DFT results

compound; symmetry; system; method; result
LaPt2Al2B; P4/mmm; -; PBEsol; lowest Γ-point phonon frequency excluding acoustic modes (imaginary reported as negative) -105.1 cm⁻¹
Ba3Al(BO3)3; R-3; Be on B's site; r2SCAN with HSE06 band edges; "E(+/0) - E_VBM 1.22 eV; E_CBM - E(+/0) 5.12 eV; E(0/-) - E_VBM 1.41 eV; E_CBM - E(0/-) 4.93 eV"
In2Se3 (10-10) [P6_1] on a Rb2PbCl6 (110) [Fm-3m] substrate; -; -; r2SCAN+rVV10 with HSE06 band edges; "valence-band offset (In2Se3 minus Rb2PbCl6) 1.81 eV; conduction-band offset (In2Se3 minus Rb2PbCl6) 1.40 eV"
C5H4O2S3; P2_1/c; -; r2SCAN+rVV10 shifted to the HSE06 gap; "calculated offset of the absorption onset above the band gap 0.01 eV; photon energy hν at the 10 per micron onset of direct absorption 2.70 eV; direct-transition absorption coefficient α(589 nm) 0.00 per μm; photovoltaic efficiency limit of a 0.5 μm film from direct optical transitions 10.7 %"
TlOsO4; I4_1/a; 189Os Mössbauer spectrum; r2SCAN; Os IS (vs. 189Ir source) -2.57 mm/s
MgZnMnSiO6; Cmce; -; r2SCAN+U; calculated E_gap 1.8 eV
CuC10N3H9Cl2; C2; -; r2SCAN+rVV10; "pressure coefficient of the band gap dE_g/dP -40.9 meV/GPa; calculated change in band gap per unit volumetric strain 0.57 eV; calculated V(∂E_g^dir/∂V) 0.86 eV; bulk modulus B 13.8 GPa"
Ca2PtGe3; Cm; -; r2SCAN; "color coordinate L* 78; a* (CIELAB colour) -1; CIELAB yellow-blue coordinate b* 0.00; chroma (C*_ab) 1"